C14 HfFe2 in P63/mmc, hexagonal by r2SCAN meta-GGA → maximum local moment m_max 2.56 Bohr magnetons, J_s 0.98 T, absolute spin polarisation at the Fermi level 15 %, energy gain of the FM state over the most stable alternative spin configuration 141 meV per magnetic atom; vs expt.: HfFe2 (MgCu2 type, Fd-3m): saturation moment per atom = 0.973 μB
orthorhombic Cu3Cd2O5 in Cmmm, orthorhombic by r2SCAN meta-GGA → maximum local moment m_max 0.51 Bohr magnetons, J_s 0.00 T, energy gain of the FM state over the most stable alternative spin configuration -84 meV per magnetic atom
Ta3O8 in Pmma by r2SCAN meta-GGA (remark: the magnetic order is undecided) → maximum local moment m_max 0.22 Bohr magnetons, J_s 0.08 T, absolute spin polarisation at the Fermi level 87 %, energy gain of the FM state over the most stable alternative spin configuration 2 meV per magnetic atom
rhombohedral NiAlCrGeO6 in R3, rhombohedral by r2SCAN+U → maximum local moment m_max 2.41 Bohr magnetons, J_s 0.13 T, energy gain of the FM state over the most stable alternative spin configuration -50.5 meV per magnetic atom
triclinic Ir2WO7 in P-1, triclinic by r2SCAN+rVV10 (remark: the magnetic order is undecided) → maximum local moment m_max 0.25 Bohr magnetons, J_s 0.09 T, absolute spin polarisation at the Fermi level 30 %, energy gain of the FM state over the most stable alternative spin configuration 0.0 meV per magnetic atom
YFe2Al in P63/mmc by r2SCAN meta-GGA → maximum local moment m_max 2.53 Bohr magnetons, J_s 0.00 T, absolute spin polarisation at the Fermi level 0.00 %, energy gain of the FM state over the most stable alternative spin configuration -25 meV per magnetic atom
monoclinic CoFe7Si4O16 in Pc, monoclinic by r2SCAN+U → maximum local moment m_max 3.49 Bohr magnetons, J_s 0.00 T, energy gain of the FM state over the most stable alternative spin configuration -13 meV per magnetic atom